DFT results

At the SOGGA level, CaAuCd3 (I4mm) shows a volume of the unit cell of 230.4 Å³, a number of atoms in the cell of 10 and a volume per atom of 23.04 Å³.

At the r²SCAN level, rhombohedral Hf8In2N9 (R-3m, rhombohedral) shows a unit cell volume (hexagonal axes) of 753.5 Å³ and a number of formula units Z of 3.

At the r2SCAN+rVV10 level, monoclinic TaSn2ScO6 (Pc, monoclinic) shows a cell volume (20 atoms) of 273.4 Å³.

At the r2SCAN+rVV10 level, tetragonal Bi2CdCe (I4/mmm, tetragonal) shows a unit cell volume (16 atoms) of 461.4 Å³.

According to GGA-PBEsol, Ca4S3O (Pm-3m) has a volume of the unit cell (Z = 1) of 163.9 Å³.

At the AM05 level, trigonal TaSi2C3 (P3m1, trigonal) shows a volume of the unit cell of 69.87 Å³ and a number of formula units Z of 1.

According to r²SCAN, HgTe (P42/mnm) has a volume of the conventional unit cell of 300.4 Å³ and a number of atoms in the cell of 8.

At the r²SCAN level, hexagonal Ga2Pt3Sr (P6/mmm, hexagonal) shows a volume of the conventional unit cell (Z = 1) of 110.2 Å³.

According to r²SCAN, monoclinic ZrCaSi2O7 (C2, monoclinic) has a cell volume V of 273.2 Å³ and a number of atoms in the cell of 22.

At the GGA-PBEsol level, tetragonal Al2CuAg3 (P4mm, tetragonal) shows a volume of the conventional unit cell (Z = 1) of 91.35 Å³.

According to PET-OMAD-S (machine-learned potential), YTaAl (P4/nmm) has a unit cell volume (6 atoms) of 130.7 Å³.

According to GGA-PBE, L10 MnGa (P4/mmm) has a volume of the unit cell (Z = 1) of 26.99 Å³.

At the LDA level, orthorhombic GeSn (Pmna, orthorhombic) shows a cell volume V of 216.7 Å³ and a number of formula units Z of 4.

At the PET-OMat-S (machine-learned potential) level, CaAuNiGe2 (I-4m2) shows a conventional cell volume (10 atoms) of 189.2 Å³.

At the rVV10 level, triclinic Au2P2SeS3 (P1, triclinic) shows a cell volume of 184.4 Å³ and a number of formula units Z of 1.

According to r2SCAN+rVV10, Sr2F5 (R-3m) has a unit cell volume (hexagonal axes) of 622.0 Å³ and a number of atoms in the cell of 42.

At the MACE-MPA-0+D3(BJ) (machine-learned potential) level, monoclinic P2TeO8 (C2/m, monoclinic) shows a cell volume of 558.6 Å³ and a number of atoms in the cell of 44.

At the r2SCAN+rVV10 level, tetragonal ordered Cs0.75K2.25OI (P4/mmm, tetragonal) shows a unit cell volume (20 atoms) of 637.2 Å³.

According to GGA-PBE, BaBOF3 (P21) has a volume of the conventional unit cell of 163.6 Å³ and a number of formula units Z of 2.

According to TM, WFe4 (I4/mmm) has a unit cell volume (Z = 2) of 120.8 Å³ and a volume per atom of 12.08 Å³.

At the HSE level, MgGe2 (R-3m) shows a unit cell volume (hexagonal axes) of 188.4 Å³ and a number of formula units Z of 3.

At the r²SCAN level, monoclinic GaIrBa2 (P2_1/m, monoclinic) shows a unit-cell volume of 264.6 Å³ and a number of atoms in the cell of 8.

At the HSE level, CsKCa2As2 (P4mm) shows a volume of the unit cell (6 atoms) of 213.9 Å³.

At the LDA level, Li7TaO6 (R3) shows a volume of the conventional unit cell (hexagonal axes) of 368.2 Å³ and a number of formula units Z of 3.